Simulation summary

At the HSE12s level, a sheet of YI3 (R-3) (1 layer) shows a surface electron affinity χ of 3.25 eV.